Computed values

| formula | symmetry | case | functional | remark | result |
|---|---|---|---|---|---|
| β-Si3N4 | No. 176 | Hf_Si-V_Si | DFT-r2SCAN | Hf_Si–v_Si(0) can rearrange into a lower defect; the host may rearrange around Hf_Si–v_Si(0); the host may rearrange around Hf_Si–v_Si(-1); Hf_Si–v_Si can rearrange into a lower defect | acceptor level (0/-) above Ev 0.94 eV |
| KY3F10 | Fm-3m | O on F's site, site 32f at 0.39 0.39 0.39 | DFT-HSE06 | - | triple donor level (3+/2+) above Ev 0.44 eV; triple donor level (3+/2+) below Ec 8.73 eV; double donor level (2+/+) above Ev 1.53 eV; double donor level (2+/+) below Ec 7.64 eV; donor level (+/0) above Ev 1.58 eV; donor level (+/0) below Ec 7.58 eV |
| amorphous Al25Si12.5O62.5 (at.%) | - | Y_Al defect, mean value for the sites sampled | DFT-r2SCAN | the same calculation in HSE06 failed its lab check; a learned potential made the glass | donor level (+/0) above Ev -0.16 eV; acceptor level (0/-) above Ev 4.72 eV |
| maricite-type AgMgVO4 | - | Sr_Ag defect | r2SCAN with HSE06 band edges | further charges may be stable | donor level (+/0) above Ev 2.62 eV; donor level (+/0) below Ec 1.19 eV |
| Ca4SiN4 | P21/c | C on N's site, site 4e at 0.4 0.53 0.6 | DFT-HSE06 | - | triple donor level (3+/2+) above Ev 0.14 eV; triple donor level (3+/2+) below Ec 2.33 eV; acceptor level (0/-) above Ev 1.65 eV; acceptor level (0/-) below Ec 0.81 eV |
| kesterite Ag2ZnGeS4 | - | Al_Zn defect | DFT-HSE06 | further charges may be stable | donor level (+/0) above Ev 2.13 eV; donor level (+/0) below Ec 0.03 eV |
| berndtite (SnS2) | No. 164 | S_i defect | DFT-HSE06 | further charges may be stable | transition level (4+/2+) above Ev 0.41 eV; transition level (4+/2+) below Ec 1.99 eV; transition level (2+/0) above Ev 0.99 eV; transition level (2+/0) below Ec 1.41 eV |
| triclinic Sr2Sc2(B2O5)(BO3)2 | No. 2 | Mg_Sc defect | r2SCAN with HSE06 band edges | further charges may be stable | acceptor level (0/-) above Ev 1.72 eV; acceptor level (0/-) below Ec 4.75 eV |
| monoclinic DyMoO4Cl | No. 12 | Zr_Dy defect | r2SCAN with HSE06 band edges | further charges may be stable; 4f levels left out | donor level (+/0) above Ev 2.38 eV; donor level (+/0) below Ec 1.42 eV |
| rhombohedral Y3InO6 | No. 148 | O_i defect | r2SCAN with HSE06 band edges | - | double donor level (2+/+) above Ev 0.06 eV; double donor level (2+/+) below Ec 5.14 eV; donor level (+/0) above Ev 0.75 eV; donor level (+/0) below Ec 4.45 eV; transition level (0/2-) above Ev 2.38 eV; transition level (0/2-) below Ec 2.82 eV |
| monoclinic HfO2 | - | W_Hf-O_i | DFT-HSE06 | - | acceptor level (0/-) above Ev 3.30 eV; acceptor level (0/-) below Ec 2.39 eV |
| monoclinic Na3ScF6 | - | F_i defect | DFT-HSE06 | - | donor level (+/0) above Ev 1.00 eV; donor level (+/0) below Ec 8.33 eV; acceptor level (0/-) above Ev 2.46 eV; acceptor level (0/-) below Ec 6.87 eV |